compound; symmetry; theory; result
Ba3HfS9Sn2; P63/mmc, hexagonal; DFT (r2SCAN); "density 4.82 g/cm³; cohesive energy 4.53 eV/atom"
Sc3Pd2Ru; P4/mmm; DFT (r2SCAN); "density 7.185 g/cm³; mean distance to the nearest neighbour 2.791 Å; lattice constant a 3.260 Å; lattice constant c 9.762 Å; mean distance from the Ru site to its 8 nearest neighbours 2.766 Å"